| Compound | Space group | expt. | Method | Result |
|---|---|---|---|---|
| cubic perovskite strontium manganite | - | - | r²SCAN+U | D_calc 5.78 g cm⁻³; formation energy with respect to competing phases 40 meV atom⁻¹ |
| stannite Cu2HgGeTe4 | I-42m | density 6.783 g/cm³ (stannite, 300 K, X-ray) | HSE06 | calculated direct band gap 0.42 eV; D_calc 6.56 g cm⁻³; formation energy with respect to competing phases -14 meV atom⁻¹ |
| LaRhSi | P213, #198 | - | PBEsol | D_calc 7.05 g cm⁻³; N(E_F) 0.33 per eV per atom |
| ordered W0.5Mo0.5N | Pmm2, #25 | - | r2SCAN | DOS near E_F (about ±0.2 eV) 0.507 states/eV per atom; Fermi velocity averaged over the Fermi surface 5.588 10⁵ m/s |
| Mg2Ir5BeB2 | P4/mbm, #127 | - | PBE | atomic volume 12.4 Å^3/atom |
| Np3Ge5Si2 | Cmmm, #65 | - | r2SCAN | magnetic moment per atom 0.00 μB/atom |
| CuF6 | R-3, #148 | - | r2SCAN | D_calc 3.43 g cm⁻³; formation energy with respect to competing phases 312 meV atom⁻¹; cohesive energy of the solid 1.97 eV/atom; N(E_F) 0.95 per eV per atom |
| ε-ZrH2 | I4/mmm | - | PBEsol | electrical resistivity at 300 K 12.8 μΩ cm |